Calculated properties

NiRhAl2 (Fm-3m) by HSE06 → density of states within about 0.2 eV of the Fermi energy 0.479 states/eV per atom, avg. Fermi velocity vF 6.160 10⁵ m/s, C11 165.2 GPa, C12 203.7 GPa, C44 112.4 GPa
Ti3TaNb, (110) film, about 10 Å thick (on the ordered crystal's own axes) by OFR2 → density of states within about 0.2 eV of the Fermi energy 1.600 states/eV per atom
Ti3MoRu2 (Cmmm) by optB88-vdW → density of states within about 0.2 eV of the Fermi energy 0.774 states/eV per atom
ordered SiS1.5Se0.5 (Fmm2), at a pressure of 12 GPa by r2SCAN → density of states within about 0.2 eV of the Fermi energy 0.333 states/eV per atom
FeIrSi8 (Cmmm) by r2SCAN → density of states within about 0.2 eV of the Fermi energy 0.240 states/eV per atom, Voigt–Reuss–Hill shear modulus 85.69 GPa, E_Hill 216.0 GPa, Poisson's ratio (Hill) 0.260, vL (polycrystal) 7.112 km s⁻¹, vt (polycrystal) 4.048 km s⁻¹
antiperovskite Lu3AlC (Pm-3m) by HSE06 → density of states within about 0.2 eV of the Fermi energy 0.092 states/eV per atom
Pd3Zn2In (P4/mmm), -3.6% uniaxial strain along [100], other dimensions held by r2SCAN → density of states within about 0.2 eV of the Fermi energy 0.313 states/eV per atom, E_strained − E_unstrained 10.38 meV atom⁻¹, applied uniaxial stress (σ > 0 for tension) -6.656 GPa
V2Re7 (P-3m1), -2.4% (0001) biaxial strain by BLYP → density of states within about 0.2 eV of the Fermi energy 0.876 states/eV per atom, E_strained − E_unstrained 23.81 meV atom⁻¹, average of the two in-plane principal stresses (tension taken as positive) -11.09 GPa
La2AlSi (P21/m) by r2SCAN+D4 → density of states within about 0.2 eV of the Fermi energy 0.834 states/eV per atom
Hf3TaC2N2 (Cmmm), keeping the Hf3ZrC2N2 lattice by LAK → density of states within about 0.2 eV of the Fermi energy 0.273 states/eV per atom
Co2Au2CuSb (P-6m2) by LDA → density of states within about 0.2 eV of the Fermi energy 1.119 states/eV per atom, degree of spin polarisation around EF -45.44 %, maximum local spin moment 1.295 μB
AlGeS2 (R-3m) by r2SCAN → density of states within about 0.2 eV of the Fermi energy 0.183 states/eV per atom, avg. Fermi velocity vF 7.861 10⁵ m/s, isotropically averaged Drude plasma energy 4.103 eV, ħω_p,ab 4.317 eV, free-carrier plasma energy in the c direction 3.636 eV, ⟨ρλ⟩ (orientational average) 24.66 10⁻¹⁶ Ω m²
IrPt2Al4 (C2/m) by MS0 → density of states within about 0.2 eV of the Fermi energy 0.322 states/eV per atom
MoCrPt6 (P4/mmm), +3% (100) biaxial strain, out-of-plane dimension fixed by r2SCAN → density of states within about 0.2 eV of the Fermi energy 0.812 states/eV per atom, degree of spin polarisation around EF 45.61 %, maximum local spin moment 3.634 μB, E_strained − E_unstrained 42.54 meV atom⁻¹, average of the two in-plane principal stresses (tension taken as positive) 13.81 GPa
LuPtSn (P-62m), (10-10) slab, 19.1 Å thick film by vdW-DF2 → density of states within about 0.2 eV of the Fermi energy 0.484 states/eV per atom
Mg6Rh2Pt (P-3m1), -1% (0001) biaxial strain by r2SCAN → density of states within about 0.2 eV of the Fermi energy 0.257 states/eV per atom, E_strained − E_unstrained 2.144 meV atom⁻¹, average of the two in-plane principal stresses (tension taken as positive) -2.083 GPa